Computed values

r2SCAN+SOC gives electrons in the conduction band of orthorhombic Sb2SeS2 (space group Pnma, orthorhombic) (remark: The undoped crystal's own electrons and holes change the coefficient by 10 μV/K or more up to 10¹⁸ per cm³ at 600 K and up to 10¹⁹ at 900 K, and the second set's often at heavier doping and lower temperature too. Those values hang on the gap, and on giving electrons and holes the same relaxation time. r2SCAN usually makes a gap too narrow. HSE06 gives these bands a gap of 0.73 eV) a Seebeck coefficient S at T = 600 K and doping concentration 1e+18 cm⁻³ of -531 uV/K, a Seebeck coefficient S at T = 600 K and doping concentration 1e+19 cm⁻³ of -451 uV/K, a Seebeck coefficient S at T = 600 K and doping concentration 1e+20 cm⁻³ of -262 uV/K and a Seebeck coefficient S at T = 600 K and doping concentration 1e+21 cm⁻³ of -74 uV/K.
r²SCAN predicts that tetragonal Ra3SiO5 (space group I4/mcm, tetragonal) has an EFG tensor eigenvalue V_zz for Si of -0.70 ×10²¹ V/m² and an asymmetry parameter η of the Si EFG tensor of 0.00.